Computed values

- Mo<sub>2</sub>NbHf (P4/mmm, No. 123): TPSS unit cell volume (Z = 1) 69.45 Å³
- Co<sub>8</sub>Ta<sub>3</sub>Ti (P-4m2, No. 115): EAM (force field) unit cell volume 156.4 Å³, number of formula units Z 1
- PdTiAs (P-62m, No. 189): r2SCAN+rVV10 unit cell volume 140.8 Å³, number of formula units Z 3
- NbTiCN (P-3m1, No. 164): DFT (r2SCAN) unit cell volume 86.00 Å³, number of atoms in the cell 8, volume per atom 10.75 Å³
- defect chalcopyrite zinc gallium sulfide: DFT-PBEsol unit cell volume (Z = 2) 284.8 Å³, volume per atom 20.34 Å³
- N<sub>2</sub>S<sub>3</sub>Br<sub>2</sub> (P2<sub>1</sub>, No. 4): r2SCAN+D4 unit cell volume (Z = 2) 329.8 Å³
- BeCs<sub>2</sub>SiO<sub>4</sub> (F-43m, No. 216): DFT (r2SCAN) unit cell volume 462.1 Å³, number of formula units Z 4
- AsSe5F (P1): BEEF-vdW (remark: doubtful: it relaxed to a cell whose proportions differ from the given one's by over 8%) unit cell volume (7 atoms) 222.2 Å³, volume per atom 31.74 Å³
- Ge<sub>3</sub>S<sub>2</sub>Se (Immm, No. 71): DFT-PBE unit cell volume 253.0 Å³, number of formula units Z 2
- LiNa<sub>2</sub>I<sub>5</sub> (C2/m, No. 12): r2SCAN+rVV10 unit cell volume 560.0 Å³, number of atoms in the cell 16
- CrV<sub>6</sub>Si (Pm-3, No. 200): DFT (r2SCAN) unit cell volume (Z = 1) 103.3 Å³
- PbBaPI (Pmm2, No. 25): TPSS unit cell volume (Z = 1) 196.4 Å³
- cubic antiperovskite Ca<sub>3</sub>GeO (Pm-3m, No. 221): DFT (r2SCAN) unit cell volume 104.1 Å³, number of atoms in the cell 5
- Ga₂Al₂TeSeS₂ (Pm): r2SCAN+D3(BJ) unit cell volume 197.0 Å³, number of formula units Z 1, volume per atom 24.62 Å³
- RbCaH3 (Pm-3m): DFT (r2SCAN) unit cell volume 92.05 Å³, number of formula units Z 1
- TaWCo3 (Cc): PET-OMat-S (machine-learned potential) unit cell volume (20 atoms) 260.7 Å³
- AuLaS<sub>2</sub> (Pmma, No. 51): DFT (r2SCAN) unit cell volume (8 atoms) 203.7 Å³, volume per atom 25.46 Å³
- ZnBa<sub>2</sub>SbO<sub>6</sub> (R-3m, No. 166): DFT (r2SCAN) unit cell volume (hexagonal axes) 865.2 Å³, number of formula units Z 6
- Mn5NiCu4 (P3m1): SevenNet-0 (machine-learned potential) (remark: not the ground state) unit cell volume 114.3 Å³, number of formula units Z 1
- alpha′-InAg<sub>3</sub>: DFT (r2SCAN) unit cell volume (Z = 1) 73.45 Å³
- Ga<sub>4</sub>Co<sub>8</sub>Fe<sub>3</sub>Sc (R-3m, No. 166): DFT (r2SCAN) unit cell volume (hexagonal axes) 566.9 Å³, number of atoms in the cell 48
- RhLa<sub>7</sub>Br<sub>12</sub> (R-3, No. 148): r2SCAN+rVV10 unit cell volume (hexagonal axes, Z = 3) 2069 Å³, volume per atom 34.48 Å³
- Ti2CuAl (Pmmm): EAM (force field) (remark: doubtful: it relaxed to a cell whose proportions differ from the given one's by over 8%) unit cell volume 64.22 Å³, number of atoms in the cell 4
- SnAu<sub>3</sub> (Imm2, No. 44): DFT-PBEsol unit cell volume 150.0 Å³, number of atoms in the cell 8
- W<sub>8</sub>Nb (I4/mmm, No. 139): GFN1-xTB (tight binding) unit cell volume 301.6 Å³, number of formula units Z 2
- WAlInS<sub>6</sub> (P-31c, No. 163): PET-MAD-S 1.6 (machine-learned potential) unit cell volume (18 atoms) 360.4 Å³
- Si3C (R-3m): hybrid DFT (HSE06) unit cell volume (hexagonal axes, 24 atoms) 353.4 Å³
- TiSnSr<sub>2</sub>O<sub>6</sub> (Pmm2, No. 25): DFT (LDA) unit cell volume 122.4 Å³, number of atoms in the cell 10, volume per atom 12.24 Å³
- boron monoselenide (P-3m1, No. 164): rev-vdW-DF2 unit cell volume 66.04 Å³, number of atoms in the cell 4, volume per atom 16.51 Å³
- InAuSb2 (P3m1): MACE-MPA-0 (machine-learned potential) unit cell volume 394.3 Å³, number of formula units Z 3
- Ba2CuSbO6 (I4/mmm): DFT (r2SCAN) unit cell volume 272.2 Å³, number of atoms in the cell 20, volume per atom 13.61 Å³
- TiPdSi2 (Pmn21): DFT-PBEsol unit cell volume (Z = 2) 112.8 Å³